First-principles data

compound & space group & method & result \\
\hline
rhombohedral Ba$_4$IrO$_6$ & R$\bar{3}$c, #167 & r2SCAN meta-GGA & G 37.9 GPa; Young's modulus of elasticity 99.4 GPa; Poisson's ratio 0.31; mass per unit volume 7.25 g cm⁻³; bulk modulus 87.4 GPa; universal elastic anisotropy index 0.22 \\
Mn5Fe5Si6 & Amm2 & r2SCAN meta-GGA & G 81 GPa \\
P2-NaCoO2 & P63/mmc & r²SCAN+U & G 97 GPa; Young's modulus of elasticity 243 GPa \\
tetragonal La$_2$Pt$_3$CuSi$_4$ & P$\bar{4}$m2, #115 & r2SCAN meta-GGA & G 64.8 GPa; Young's modulus of elasticity 169 GPa; Poisson's ratio 0.30; mass per unit volume 9.55 g cm⁻³; bulk modulus 144 GPa; universal elastic anisotropy index 0.37 \\
trigonal MgIr$_2$Zn$_3$Si$_2$ & P3m1, #156 & r2SCAN meta-GGA & G 73.8 GPa; Young's modulus of elasticity 191 GPa; Poisson's ratio 0.29; mass per unit volume 9.11 g cm⁻³; bulk modulus 146 GPa; universal elastic anisotropy index 0.45 \\
Pd14AlSn & P4/mmm & r2SCAN meta-GGA & G 45.4 GPa; Young's modulus of elasticity 126 GPa; Poisson's ratio 0.38; mass per unit volume 11.3 g cm⁻³; bulk modulus 179 GPa; universal elastic anisotropy index 2.7 \\
TiVMn2As4 & P2/m & r2SCAN meta-GGA & G 57.7 GPa; Young's modulus of elasticity 141 GPa; Poisson's ratio 0.23; mass per unit volume 6.09 g cm⁻³; bulk modulus 85.9 GPa; universal elastic anisotropy index 0.63 \\
NbV2C & C2/m & r2SCAN meta-GGA & G 88 GPa; Young's modulus of elasticity 231 GPa \\
Li6AcSb3 & R-3m & r2SCAN meta-GGA & G 29 GPa; Young's modulus of elasticity 70 GPa \\
monoclinic Y$_2$Fe$_2$Si$_2$B & C2/m, #12 & r2SCAN meta-GGA & G 75.6 GPa; Young's modulus of elasticity 181 GPa; Poisson's ratio 0.20; mass per unit volume 5.28 g cm⁻³; bulk modulus 99.9 GPa; universal elastic anisotropy index 0.58 \\
cubic Sr$_6$Al$_7$O$_{16}$ & I$\bar{4}$3d, #220 & r2SCAN meta-GGA & G 50.1 GPa; Young's modulus of elasticity 129 GPa; Poisson's ratio 0.29; mass per unit volume 3.42 g cm⁻³; bulk modulus 100 GPa; universal elastic anisotropy index 0.05 \\
monoclinic Fe(H$_2$PO$_4$)$_2$·2H$_2$O & P2$_1$/c, #14 & r²SCAN+U+rVV10 & G 25.0 GPa; Young's modulus of elasticity 64.3 GPa; Poisson's ratio 0.29; mass per unit volume 2.53 g cm⁻³; bulk modulus 44.7 GPa; universal elastic anisotropy index 0.95 \\